Simulation summary

Compound, Symmetry, System, Method, Remark, Result, measured
cubic double perovskite OsScBa2O6, -, -, DFT (r2SCAN), -, V_zz at the Ba nucleus 0.131 ×10²¹ V/m²; barium electric field gradient (EFG) asymmetry parameter 0.00; magnitude of e²qQ/h at the Ba site 0.747 MHz; highest Ba NQR frequency 0.373 MHz; V_zz at the Sc nucleus -0.20 ×10²¹ V/m²; scandium electric field gradient (EFG) asymmetry parameter 0.00, -
tetragonal NaRbS, "P4/nmm, No. 129", substitutional nitrogen impurity at the sulfur site (NS), r2SCAN+rVV10 with HSE06 band edges, -, FWHM at 300 K of the luminescence from hole capture by a centre of charge -1 0.42 eV, -
delafossite CuScO2, "R-3m, No. 166", -1.6% uniaxial strain parallel to [1-100], DFT-PBEsol, -, minimum optical phonon frequency ω_min at the Γ point (imaginary modes negative) 133.5 cm⁻¹; ⟨ε_∞⟩ 6.154; long-wavelength index of refraction (isotropic average) 2.481, -
CsAuF6, R-3, -, DFT (r2SCAN), -, avg. on-site spring constant k of Cs 30 N/m; avg. on-site spring constant k of Au 1009 N/m; avg. on-site spring constant k of F 157 N/m, -
tetragonal RuFeScSi2, "I-4m2, No. 119", -, DFT (r2SCAN), -, maximum ρλ over the transport axes 22.9 ×10⁻¹⁶ Ω m², -
orthorhombic W23FeN48, "C222, No. 21", -, DFT (r2SCAN), -, maximum local magnetic moment 1.05 μB; magnetization 0.00 T; energy by which FM order is favored over the best competing order -7 meV per magnetic atom, -
tetragonal Al5Ni2Hf, "I4/mmm, No. 139", -, DFT (r2SCAN), -, magnitude of e²qQ/h at the Ni site 3.48 MHz; highest Ni NQR frequency 1.74 MHz, -
orthorhombic Ti2HfP, "Cmcm, No. 63", -, DFT (r2SCAN), -, minimum over directions of the r2SCAN phonon-limited resistivity ρ at 300 K 25.66 uOhm cm, -
monoclinic Sr3Ge3Si, "C2/m, No. 12", -, DFT (r2SCAN), -, interband contribution to ε_2 at 3 eV 15; interband contribution to ε_2 at 5 eV 6.9, -
orthorhombic BaNa2Si4, "Ima2, No. 46", -, r2SCAN shifted to the HSE06 gap, -, n(0) 3.19; ε_inf 10.2; real part of the complex refractive index at 589 nm 4.25; double refraction at long wavelengths 0.080; Δn at 589 nm 0.124; absorption threshold for vertical transitions at α = 1 μm⁻¹ 1.88 eV, -
rhombohedral Ag6BaCl12, "R-3, No. 148", -, r2SCAN+rVV10, -, ΔH_f -1.0 eV/atom, -
cubic Al, "Fm-3m, No. 225", -2.4% uniaxial strain parallel to [111], DFT (r2SCAN), -, theoretical energy gap 0.0 eV, "unstrained Al (Fm-3m): band gap 0 eV (a metal, no gap)"
Bi2FeAlO6, P4/mmm, -, DFT (r2SCAN), -, net magnetization 0.5 μB/atom, -
A15 V3Si, -, "V 2p core electrons, reference: vanadium, in space group 229", DFT (r2SCAN), -, E_B referred to the Fermi level 512.10 eV; core-electron binding energy shift (ΔCEBE) 0.00 eV; initial-state term of the binding energy shift ΔE_B -0.07 eV; relaxation contribution to the binding energy shift 0.07 eV, -
orthorhombic Hg2GeO4, "Fddd, No. 70", -, DFT (r2SCAN), -, m_e* along c 0.25 m₀; m_e*[100] 0.57 m₀; conduction-band effective mass along b 0.68 m₀, -
tetragonal Pb2FeMn, "P4/mmm, No. 123", -, PET-OMat-S (machine-learned potential), doubtful: it relaxed to a cell whose proportions differ from the given one's by over 8%, cell volume per atom 21 Å³ per atom, -
orthorhombic WO3, "Pnma, No. 62", -, r2SCAN+SOC, "The undoped crystal's own electrons and holes change the coefficient by 10 μV/K or more up to 10¹⁹ per cm³ at 900 K, and the second set's often at heavier doping and lower temperature too. Those values hang on the gap, and on giving electrons and holes the same relaxation time. r2SCAN usually makes a gap too narrow. HSE06 gives these bands a gap of 1.95 eV", intrinsic thermopower at 900 K with a scattering rate proportional to the density of states -649 μV/K, -
orthorhombic SnS(100)/cubic CdS(110) interface, -, -, r2SCAN+rVV10 with HSE06 band edges, -, valence band offset E_v(SnS) − E_v(CdS) 1.53 eV; conduction band offset E_c(SnS) − E_c(CdS) 0.650 eV, "the interface of SnS with CdS: valence band offset 1.59 eV (SnS's edge is the higher, film, chemical bath SnS on chemical bath CdS, XPS), conduction band offset 0.49 eV (SnS's edge is the higher, film, chemical bath SnS; from valence offset and gaps, XPS)"
orthorhombic Ga2BaO4, "Cmc21, No. 36", -, DFT (r2SCAN), -, Kurtz–Perry effective second-harmonic generation coefficient d_KP 1.49 pm/V; max. d_SHG (all polarizations parallel) 2.54 pm/V; Miller's delta 0.124 pm/V, -
tetragonal SnInAu4Sb2(100) slab, "I4/mmm, No. 139", 8.5 Å slab, optB88-vdW, doubtful: it includes the strain energy of another functional's geometry, surface energy σ 0.5 J/m2, -
hexagonal Zr(10-11)/hexagonal InGaO3(10-10) interface, -, -, r2SCAN+rVV10, -, minimum interfacial distance 2.02 Å; dipole-induced potential shift at the interface -0.41 eV, -
orthorhombic OsSbS, "Pbca, No. 61", -, r2SCAN+rVV10, -, ΔH_f -0.3 eV/atom, -
CuSnSb2, I-42d, -, DFT-PBEsol, -, cell volume per atom 29 Å³ per atom, -
orthorhombic La2NBr2F, "Ibam, No. 72", vacancy on the bromine sublattice (VBr), r2SCAN with HSE06 band edges, -, number of singly occupied orbitals in the +1 charge state 0.00; number of singly occupied orbitals in the 0 charge state 1, -